Computed values

r2SCAN+rVV10 with HSE06 band edges gives Se on Bi's site in orthorhombic BiSbSe3 [Pnma] (in the growth that favours it most) a charge-state +1 formation energy (EF at the VB maximum) of 0.18 eV, a charge-state 0 formation energy (EF at the VB maximum) of 1.00 eV and a charge-state -1 formation energy (EF at the VB maximum) of 1.26 eV. r2SCAN with HSE06 band edges gives a Mn substitutional on Sn in Be₂GeP₄Sn [I4̄, tetragonal] (in the growth that favours it most) a charge-state -1 formation energy (EF at the VB maximum) of 1.92 eV and a charge-state -2 formation energy (EF at the VB maximum) of 3.03 eV. r2SCAN+rVV10 with HSE06 band edges predicts that a Li substitutional on Cd in Cd₃SSe₂ [Cc, monoclinic] (site 4a at 0 0.08 0, in the growth that favours it most) has a charge-state +1 formation energy (EF at the VB maximum) of 1.55 eV, a charge-state 0 formation energy (EF at the VB maximum) of 1.23 eV and a charge-state -1 formation energy (EF at the VB maximum) of 1.30 eV. r2SCAN+rVV10 with HSE06 band edges predicts that a vacant Te site in ordered CdTe₀.₂Se₀.₈ [P3m1, trigonal] (site 1a at 0 0 0.92, in the growth that favours it most) (remark: further charges may be stable) has a charge-state +2 formation energy (EF at the VB maximum) of 0.47 eV, a charge-state +1 formation energy (EF at the VB maximum) of 1.12 eV and a charge-state 0 formation energy (EF at the VB maximum) of 0.93 eV. r2SCAN with HSE06 band edges predicts that Sn on Bi's site in Bi2In4S9 [P-3c1] (in the growth that favours it most) has a charge-state +1 formation energy (EF at the VB maximum) of -0.80 eV and a charge-state -1 formation energy (EF at the VB maximum) of 1.66 eV. r2SCAN with HSE06 band edges gives a Pm substitutional on Ca in Ca₂SiS₄ (calcium thiosilicate) [Pnma, orthorhombic] (site 4c at 0.23 0.25 0.48, in the growth that favours it most) (remark: further charges may be stable) a charge-state +1 formation energy (EF at the VB maximum) of -1.95 eV, a charge-state 0 formation energy (EF at the VB maximum) of 1.42 eV and a charge-state -2 formation energy (EF at the VB maximum) of 10.15 eV. r2SCAN with HSE06 band edges predicts that interstitial Zr in Hf7ZrO16 [P-1] (in the growth that favours it most) (remark: further charges may be stable) has a charge-state +4 formation energy (EF at the VB maximum) of -9.85 eV, a charge-state +3 formation energy (EF at the VB maximum) of -6.90 eV, a charge-state +2 formation energy (EF at the VB maximum) of -3.30 eV, a charge-state +1 formation energy (EF at the VB maximum) of 0.76 eV and a charge-state 0 formation energy (EF at the VB maximum) of 5.14 eV. r2SCAN with HSE06 band edges gives a vacant O site in Pr₂O₂Te (praseodymium oxytelluride) [I4/mmm, tetragonal] (in the growth that favours it most) (remark: further charges may be stable) a charge-state +2 formation energy (EF at the VB maximum) of -2.20 eV, a charge-state +1 formation energy (EF at the VB maximum) of -1.46 eV and a charge-state 0 formation energy (EF at the VB maximum) of 0.26 eV. r2SCAN+rVV10 with HSE06 band edges gives Bi on La's site in LaBi3Se6 [P21/m] (in the growth that favours it most) (remark: further charges may be stable) a charge-state 0 formation energy (EF at the VB maximum) of 0.17 eV. r2SCAN with HSE06 band edges gives an As substitutional on Ge in ordered Ge₀.₁₂₅Si₀.₈₇₅ [P4̄3m, cubic] (in the growth that favours it most) a charge-state +1 formation energy (EF at the VB maximum) of -0.23 eV and a charge-state 0 formation energy (EF at the VB maximum) of 0.71 eV. r2SCAN with HSE06 band edges gives a vacant S site in Cu₃PS₂Se₂ [Pmn2₁, orthorhombic] (in the growth that favours it most) a charge-state 0 formation energy (EF at the VB maximum) of 1.27 eV. r2SCAN+rVV10 with HSE06 band edges predicts that Li on Mg's site in MgCdSe2 [P-4m2] (in the growth that favours it most) (remark: further charges may be stable) has a charge-state +1 formation energy (EF at the VB maximum) of 1.11 eV, a charge-state 0 formation energy (EF at the VB maximum) of 1.00 eV and a charge-state -1 formation energy (EF at the VB maximum) of 1.63 eV. r2SCAN with HSE06 band edges gives a Pb antisite on the Zr site in O₉Pb₃Ti₂Zr [Cm, monoclinic] (in the growth that favours it most) a charge-state -1 formation energy (EF at the VB maximum) of 3.01 eV and a charge-state -2 formation energy (EF at the VB maximum) of 4.54 eV. r2SCAN with HSE06 band edges gives a vacant Zr site in half-Heusler RhSbZr (in the growth that favours it most) a charge-state -1 formation energy (EF at the VB maximum) of 3.10 eV, a charge-state -2 formation energy (EF at the VB maximum) of 3.71 eV, a charge-state -3 formation energy (EF at the VB maximum) of 4.41 eV and a charge-state -4 formation energy (EF at the VB maximum) of 5.20 eV. r2SCAN+rVV10 with HSE06 band edges gives an Al substitutional on Mg in ordered Mg₀.₅Hg₀.₅Se [P4̄m2, tetragonal] (in the growth that favours it most) a charge-state +1 formation energy (EF at the VB maximum) of -1.14 eV and a charge-state 0 formation energy (EF at the VB maximum) of 0.36 eV. r2SCAN+rVV10 with HSE06 band edges predicts that a vacant Ge site in AgGeInTe₄ [I4̄, tetragonal] (in the growth that favours it most) (remark: further charges may be stable) has a charge-state -4 formation energy (EF at the VB maximum) of 6.68 eV. r2SCAN with HSE06 band edges gives a Ho substitutional on Ca in petedunnite (CaO₆Si₂Zn) [C2/c, monoclinic] (in the growth that favours it most) (remark: further charges may be stable) a charge-state +1 formation energy (EF at the VB maximum) of -2.86 eV and a charge-state -1 formation energy (EF at the VB maximum) of 8.38 eV. r2SCAN+rVV10 with HSE06 band edges gives Mo vacancy in 3R-MoSeS [R3m] (in the growth that favours it most) (remark: further charges may be stable) a charge-state -4 formation energy (EF at the VB maximum) of 8.08 eV. r2SCAN with HSE06 band edges predicts that a vacant Nb site in α-niobium dioxide [I4₁/a, tetragonal] (site 16f at 0.13 0.38 0.22, in the growth that favours it most) (remark: further charges may be stable; The perfect crystal gains by a distortion that a defect or a carrier set off in another calculation, so it is probably unstable at 0 K, and these numbers are for the undistorted form) has a charge-state -1 formation energy (EF at the VB maximum) of 2.47 eV. r2SCAN+rVV10 with HSE06 band edges gives a Co substitutional on Cu in BaCuSe₃Y [Cmcm, orthorhombic] (in the growth that favours it most) (remark: further charges may be stable) a charge-state +1 formation energy (EF at the VB maximum) of -0.63 eV and a charge-state 0 formation energy (EF at the VB maximum) of 0.27 eV. r2SCAN with HSE06 band edges gives a N substitutional on O in BaIn₂O₄ [P2₁/c, monoclinic] (site 4e at 0.46 0.6 0.19, in the growth that favours it most) a charge-state +2 formation energy (EF at the VB maximum) of 0.33 eV, a charge-state 0 formation energy (EF at the VB maximum) of 2.57 eV and a charge-state -1 formation energy (EF at the VB maximum) of 4.16 eV. r2SCAN+rVV10 with HSE06 band edges gives a vacant Te site in Hg₃S₂Te [Cc, monoclinic] (in the growth that favours it most) (remark: further charges may be stable) a charge-state +2 formation energy (EF at the VB maximum) of 0.08 eV, a charge-state +1 formation energy (EF at the VB maximum) of 0.19 eV and a charge-state 0 formation energy (EF at the VB maximum) of 0.31 eV. r2SCAN with HSE06 band edges gives Zr on Ti's site in anatase TiO2 [I41/amd] (in the growth that favours it most) (remark: further charges may be stable) a charge-state 0 formation energy (EF at the VB maximum) of 0.46 eV. r2SCAN+rVV10 with HSE06 band edges predicts that the K self-interstitial in As₂BK₃ [C2/c, monoclinic] (in the growth that favours it most) has a charge-state +1 formation energy (EF at the VB maximum) of -0.26 eV and a charge-state 0 formation energy (EF at the VB maximum) of 1.71 eV.